Simulation summary

We ran HSE on a random substitutional alloy of CuGaTe1.5Se0.5 (space group I-42d) and found that its calculated band gap is 1.19 eV.
We ran r2SCAN+rVV10 on the sodium mercury chloride Na2HgCl4 (space group Fd-3m) and found that its E_form is -1.56 eV/atom.
When quasi-skutterudite Rh4Sn13Sr3 (space group Pm-3n) is calculated with r²SCAN, the average volume of strontium atoms by Bader partitioning is 18.6 Å3, the average volume of rhodium atoms by Bader partitioning is 21.8 Å3 and the average volume of tin atoms by Bader partitioning is 25.9 Å3.
When C2STe3Y6 (space group C2/m) is calculated with r²SCAN (remark: metallic, and in good metals electrons carry most of the heat), the bulk modulus divided by modulus of rigidity is 1.48, the longitudinal sound velocity is 5.31 km s⁻¹, the S-wave velocity V_S is 3.17 km s⁻¹, the average sound velocity is 3.51 km s⁻¹, the T_Debye is 366 K and the minimum lattice thermal conductivity is 0.80 W m⁻¹ K⁻¹.
We ran dielectric-dependent PBE0 on Ti0.9Y0.1O1.19N0.51 deposited on SiGe3 (remark: a learned potential made the glass; this method failed its lab check) and found that its calculated E_g,ins is 3.129 eV.
We ran r2SCAN with HSE06 band edges on a vacancy on the Pd sublattice in CaO7P2Pd (space group Imma) (Δμ at the growth limit of lowest defect ΔH_f) (remark: further charges may be stable) and found that its defect formation energy with E_F halfway between the VBM and CBM is 0.96 eV.
We ran r2SCAN with HSE06 band edges on substitutional Li on the Zn site in magnesium zinc sulfide MgZnS2 (space group P-4m2) (remark: further charges may be stable) and found that its unpaired electron count at charge 0 is 1 and its unpaired electron count at charge -1 is 0.00.
When AuBrCl2Cs (space group I4/mmm) is calculated with r2SCAN+rVV10, the Br NQCC (absolute value) is 293 MHz, the highest zero-field quadrupole resonance frequency of the Br nuclei is 147 MHz, the V_zz at the Cl nucleus is 26.7 ×10²¹ V/m², the EFG asymmetry parameter η at the Cl site is 0.07, the Cl NQCC (absolute value) is 52.7 MHz and the highest zero-field quadrupole resonance frequency of the Cl nuclei is 26.4 MHz.
When C24H30N6O6S2 (space group P-1) is calculated with r2SCAN+rVV10, the density of states effective mass for electrons is 12 m₀, the CB effective density of states at 300 K is 1.1e+21 cm⁻³, the energy separation between the two lowest conduction bands is 1.17 eV, the effective hole mass is 7.9 m₀, the hole DOS mass m_dh is 5.8 m₀ and the valence band effective density of states N_v at 300 K is 3.5e+20 cm⁻³.
We ran HSE on Ac3TaO7 (space group Cmcm) and found that its calculated minimum vertical gap between the valence and conduction bands is 5.12 eV, its calculated fundamental gap including spin–orbit effects is 4.88 eV and its calculated direct band gap with SOC is 4.95 eV.
We ran r2SCAN + spin-orbit coupling on electrons in Sr2ScInS5 (space group Cmc21) and found that its Seebeck coefficient (1e+18 cm⁻³ doping, 900 K) is -612 uV/K, its Seebeck coefficient (1e+19 cm⁻³ doping, 900 K) is -414 uV/K, its Seebeck coefficient (1e+20 cm⁻³ doping, 900 K) is -223 uV/K and its Seebeck coefficient (1e+21 cm⁻³ doping, 900 K) is -67 uV/K.
When the barium cerium sulfide Ba2CeS4 (space group Pbam) is calculated with r2SCAN+rVV10, the largest eigenvalue of κ_lat (r2SCAN, phonon BTE, T = 300 K) is 5.12 W m⁻¹ K⁻¹.
When the strontium calcium tin oxide SrCaSn2O6 (space group Pmc21) is calculated with HSE, the high-frequency dielectric constant is 3.79, the RI is 1.95, the refractive index anisotropy (Δn) is 0.005, the normal-incidence reflectance below the band gap is 0.103 and the high-frequency polarizability α_∞ is 14.8 Å³ per formula unit.
We ran r²SCAN on the strontium scandium oxide Sr2Sc2O5 (space group C2/m) and found that its magnetic moment is 0.00 Bohr magnetons per atom.
We ran r²SCAN on Ir3Zn on an Al2O3 substrate (remark: a learned potential made the glass) and found that its separated-electrode WF is 4.445 eV and its unrelaxed W_sep is 1.382 J/m².
We ran r²SCAN on CoNi3Cu4 (space group P4mm) and found that its spectral reflectance at 589 nm is 67.69 %, its RI at 589 nm is 2.100, its extinction coefficient at 589 nm is 4.049, its RI at 193 nm is 1.173 and its extinction coefficient at 193 nm is 1.979.
We ran r²SCAN on the lanthanum magnesium tin oxide La2MgSnO6 (space group R-3) and found that its electron band mass is 1.80 m₀.
We ran r²SCAN on the Fe-Ru-Al compound FeRu6Al5 (space group Cmmm) and found that its E_form is -0.61 eV/atom.
When holes in Ca4In2N (space group I41/amd) is calculated with r2SCAN + spin-orbit coupling (remark: The undoped crystal's own electrons and holes change the coefficient by 10 μV/K or more up to 10²⁰ per cm³ at 300 K, up to 10²¹ at 600 K and up to 10²¹ at 900 K, and the second set's often at heavier doping and lower temperature too. Those values hang on the overlap, and on giving electrons and holes the same relaxation time. r2SCAN can close a real gap. HSE06 gives these bands no gap), the Seebeck coefficient (1e+18 cm⁻³ doping, 300 K) is 12 uV/K, the Seebeck coefficient (1e+19 cm⁻³ doping, 300 K) is 12 uV/K, the Seebeck coefficient (1e+20 cm⁻³ doping, 300 K) is 13 uV/K and the Seebeck coefficient (1e+21 cm⁻³ doping, 300 K) is 14 uV/K.
When the scandium nickel silicide Sc3Ni11Si4 (space group P63/mmc) is calculated with r²SCAN, the bulk modulus K is 177 GPa.
When the calcium nickel platinum phosphide Ca2Ni3PtP4 (space group P-4m2) is calculated with r²SCAN, the imaginary part of the dielectric constant due to interband transitions at 0.5 eV is 49, the imaginary part of the dielectric constant due to interband transitions at 0.75 eV is 37, the imaginary part of the dielectric constant due to interband transitions at 1 eV is 40, the imaginary part of the dielectric constant due to interband transitions at 1.25 eV is 25, the imaginary part of the dielectric constant due to interband transitions at 1.5 eV is 21 and the imaginary part of the dielectric constant due to interband transitions at 2 eV is 13.
When C14H20Cl4N2O4U (space group P-1) is calculated with HSE, the calculated minimum vertical gap between the valence and conduction bands is 4.02 eV, the calculated fundamental gap including spin–orbit effects is 3.75 eV and the calculated direct band gap with SOC is 3.75 eV.
We ran HSEsol on Ge8O47SeTi16 (space group P1) and found that its calculated band gap is 3.88 eV.
When LiFe(SeO4)2 (space group C2/m) is calculated with r2SCAN+U, the hull distance is 6 meV/atom and the density is 3.96 g cm⁻³.